We ran r2SCAN+rVV10 on melt-quenched amorphous HfYZrON (18.8 at.% Hf, 12.4 at.% Y, 6.4 at.% Zr, 48.6 at.% O and 13.7 at.% N) (remark: a learned potential made the glass) and found that its material density is 7.60 g/cm3.
When Cd2SeS (R3m) is calculated with r²SCAN, the D_calc is 5.15 g/cm3, the energy relative to the most stable decomposition products is 9 meV atom⁻¹ and the cohesive energy of the solid is 2.68 eV per atom.
When YAg3Pd8Bi4 (I4/mmm) is calculated with r²SCAN, the D_calc is 11.45 g/cm3, the avg. NN distance rNN is 2.861 angstrom, the unit-cell parameter a is 6.895 angstrom, the c-axis length is 12.81 angstrom, the mean separation ⟨d⟩ between yttrium and its 14 closest neighbors is 3.104 angstrom and the mean separation ⟨d⟩ between silver and its 14 closest neighbors is 3.071 angstrom.
When Mg2PtGa6 (C2/m) is calculated with r²SCAN, the D_calc is 6.99 g/cm3.